Formula; Space group; Method; Combined compliance S11 + S12 (0 K) [1/TPa]; S13 at 0 K [1/TPa]; S33 at 0 K [1/TPa]
stannite CdCu2SiTe4; -; r2SCAN+rVV10; 15.5; -9.79; 26.1
tetragonal dihafnium silicide; I4/mcm; DFT (r2SCAN); 3.21; -0.92; 4.13
LaIr2Si2; I4/mmm; DFT (r2SCAN); 2.76; -1.28; 6.47